Calculated properties

Crystal; Symmetry; Case; Functional; Remark; Result
Mn6CoPt; P4/mmm; -; r2SCAN; -; "energy above the convex hull 74 meV per atom; E_coh 3.97 eV atom⁻¹; Fermi-level density of states 0.36 per eV per atom; bare Sommerfeld coefficient 6.88 mJ/(mol K²); calculated density 9.00 g/cm³; formation energy with SOC -0.248 eV atom⁻¹"
AuNiSb; F-43m; (110) surface, 6.4 Å film; PBEsol+DMFT; -; Sommerfeld constant 5.043 mJ/(mol K²)
CuIn; C2/m; -; r2SCAN; -; "energy above the convex hull 27 meV per atom; E_coh 3.18 eV atom⁻¹; Fermi-level density of states 0.24 per eV per atom; bare Sommerfeld coefficient 1.12 mJ/(mol K²); calculated density 8.58 g/cm³"
CoSnBiSb; Pm; -; PBEsol+DMFT; -; Sommerfeld constant 19.340 mJ/(mol K²)
Sr₂Pt₃Cu; R-3m; -; r2SCAN; -; "energy above the convex hull 9 meV per atom; E_coh 4.87 eV atom⁻¹; Fermi-level density of states 0.49 per eV per atom; bare Sommerfeld coefficient 6.90 mJ/(mol K²); calculated density 11.72 g/cm³; formation energy with SOC -0.745 eV atom⁻¹"
TiNb5Rh6; Immm; -; r2SCAN; -; "energy above the convex hull 0.0 meV per atom; E_coh 6.33 eV atom⁻¹; Fermi-level density of states 0.69 per eV per atom; bare Sommerfeld coefficient 19.7 mJ/(mol K²); calculated density 10.05 g/cm³"
BaAu4Zn2; I4/mmm; -; r2SCAN; -; "energy above the convex hull 106 meV per atom; E_coh 3.09 eV atom⁻¹; Fermi-level density of states 0.24 per eV per atom; bare Sommerfeld coefficient 3.99 mJ/(mol K²); calculated density 12.47 g/cm³; formation energy with SOC -0.415 eV atom⁻¹"
Ce₅YS₆; C2/m; -; r2SCAN; -; "energy above the convex hull 4 meV per atom; E_coh 5.81 eV atom⁻¹; Fermi-level density of states 0.80 per eV per atom; bare Sommerfeld coefficient 22.7 mJ/(mol K²); calculated density 5.70 g/cm³"
MgNiIr2; C2/m; -; r2SCAN; -; "energy above the convex hull 108 meV per atom; E_coh 5.30 eV atom⁻¹; Fermi-level density of states 0.84 per eV per atom; bare Sommerfeld coefficient 7.96 mJ/(mol K²); calculated density 14.05 g/cm³; formation energy with SOC -0.153 eV atom⁻¹"
a-Co₇₉Hf₁₅Mo₆ (at.%); -; -; r2SCAN; a learned potential made the glass; "vibrational entropy S_vib at 300 K 3.86 k_B per atom; ZPVE 33.3 meV per atom"
Mo4Ni2C; Fd-3m; -; r2SCAN; -; "molar heat capacity at constant volume at 50 K 28.7 J/(mol K); molar heat capacity at constant volume at 100 K 85.4 J/(mol K); molar heat capacity at constant volume at 200 K 133.7 J/(mol K); molar heat capacity at constant volume at 298 K 151.2 J/(mol K); molar heat capacity at constant volume at 600 K 168.0 J/(mol K); molar heat capacity at constant volume at 1000 K 172.2 J/(mol K)"
InSn2Se4; I-42d; -; r²SCAN+rVV10; -; "vibrational entropy at 50 K 59.5 J/(mol K); vibrational entropy at 100 K 140.0 J/(mol K); vibrational entropy at 200 K 247.1 J/(mol K); vibrational entropy at 298 K 314.3 J/(mol K); vibrational entropy at 600 K 434.0 J/(mol K); vibrational entropy at 1000 K 522.9 J/(mol K)"
Ti₂VIr; Fm-3m; -; PBEsol+DMFT; -; Sommerfeld constant 24.864 mJ/(mol K²)
Ba₂NiO₃F; P4/nmm; -; PBEsol+DMFT; -; Sommerfeld constant 31.339 mJ/(mol K²)
Ag₃Ga₂; Pnma; -; r2SCAN; -; "energy above the convex hull 75 meV per atom; E_coh 2.79 eV atom⁻¹; Fermi-level density of states 0.30 per eV per atom; bare Sommerfeld coefficient 3.55 mJ/(mol K²); calculated density 8.73 g/cm³"
Hf2NbAl; Cmcm; -; PBEsol+DMFT; -; Sommerfeld constant 7.124 mJ/(mol K²)
Ca₃Ag₃SbP₂; P-62m; -; r2SCAN; -; "energy above the convex hull 5 meV per atom; E_coh 3.54 eV atom⁻¹; Fermi-level density of states 0.003 per eV per atom; bare Sommerfeld coefficient 0.063 mJ/(mol K²); calculated density 5.39 g/cm³; formation energy with SOC -0.849 eV atom⁻¹"
VCo3Ni12; P4/mmm; -; r2SCAN; -; "energy above the convex hull 34 meV per atom; E_coh 4.70 eV atom⁻¹; Fermi-level density of states 1.15 per eV per atom; bare Sommerfeld coefficient 43.5 mJ/(mol K²); calculated density 9.02 g/cm³"
VCoGe; Pnma; (010) surface plane, 3.6-Å-thick slab; PBEsol+DMFT; -; Sommerfeld constant 12.576 mJ/(mol K²)
CoRh₂Se₄; C2/m; -; PBEsol+DMFT; -; Sommerfeld constant 15.995 mJ/(mol K²)
glassy O₆₆.₆₇Ti₃₃.₃₃; -; -; r²SCAN+rVV10; a learned potential made the glass; "vibrational entropy S_vib at 300 K 2.02 k_B per atom; ZPVE 74.8 meV per atom"
TaPt₂Zn; P4/mmm; -; r2SCAN; -; "energy above the convex hull 0.0 meV per atom; E_coh 5.89 eV atom⁻¹; Fermi-level density of states 0.32 per eV per atom; bare Sommerfeld coefficient 3.04 mJ/(mol K²); calculated density 17.43 g/cm³; formation energy with SOC -0.676 eV atom⁻¹"
Ti₄SnC₂; R-3m; -; r2SCAN; -; "energy above the convex hull 71 meV per atom; E_coh 6.05 eV atom⁻¹; Fermi-level density of states 0.46 per eV per atom; bare Sommerfeld coefficient 7.63 mJ/(mol K²); calculated density 5.56 g/cm³; formation energy with SOC -0.736 eV atom⁻¹"
VCoAs; Pnma; -; r2SCAN; -; "vibrational entropy at 50 K 3.0 J/(mol K); vibrational entropy at 100 K 17.4 J/(mol K); vibrational entropy at 200 K 51.0 J/(mol K); vibrational entropy at 298 K 76.8 J/(mol K); vibrational entropy at 600 K 126.3 J/(mol K); vibrational entropy at 1000 K 163.8 J/(mol K)"
MoFe2B; Cmcm; -; r2SCAN; -; "energy above the convex hull 93 meV per atom; E_coh 5.48 eV atom⁻¹; Fermi-level density of states 0.50 per eV per atom; bare Sommerfeld coefficient 4.72 mJ/(mol K²); calculated density 8.48 g/cm³"
CuO₂Br; R-3m; -; PBEsol+DMFT; -; Sommerfeld constant 26.344 mJ/(mol K²)
CaLaAuSn; F-43m; -; r2SCAN; -; "energy above the convex hull 37 meV per atom; E_coh 4.03 eV atom⁻¹; Fermi-level density of states 0.14 per eV per atom; bare Sommerfeld coefficient 1.32 mJ/(mol K²); calculated density 7.38 g/cm³; formation energy with SOC -0.856 eV atom⁻¹"
Co₃Ni₂Ag₃; Cmmm; -; PBEsol+DMFT; -; Sommerfeld constant 282.56 mJ/(mol K²)
Y₂CrAlC; P4/mmm; -; r2SCAN; -; "energy above the convex hull 61 meV per atom; E_coh 4.95 eV atom⁻¹; Fermi-level density of states 0.34 per eV per atom; bare Sommerfeld coefficient 4.00 mJ/(mol K²); calculated density 4.58 g/cm³"
HfNb₃B₄; Pmm2; -; r2SCAN; -; "energy above the convex hull 5 meV per atom; E_coh 7.14 eV atom⁻¹; Fermi-level density of states 0.23 per eV per atom; bare Sommerfeld coefficient 4.40 mJ/(mol K²); calculated density 8.84 g/cm³; formation energy with SOC -0.843 eV atom⁻¹"
α-Co₂P₂O₇; -; -; r²SCAN+U; -; "vibrational entropy at 50 K 10 J/(mol K); vibrational entropy at 100 K 42 J/(mol K); vibrational entropy at 200 K 116 J/(mol K); vibrational entropy at 298 K 179 J/(mol K); vibrational entropy at 600 K 327 J/(mol K); vibrational entropy at 1000 K 454 J/(mol K)"
Zr₅Fe₂Pt; I4/mcm; -; r2SCAN; -; "energy above the convex hull 106 meV per atom; E_coh 5.72 eV atom⁻¹; Fermi-level density of states 1.04 per eV per atom; bare Sommerfeld coefficient 19.68 mJ/(mol K²); calculated density 8.31 g/cm³; formation energy with SOC -0.287 eV atom⁻¹"